Computed values

| crystal | symmetry | case | theory | remark | energy relative to the ferromagnetic start [meV per Ni atom] |
|---|---|---|---|---|---|
| Ni5Pd | P4/mmm, no. 123 | no spin | RPA@PBEsol | doubtful: it includes the strain energy of another functional's geometry | 94.78 |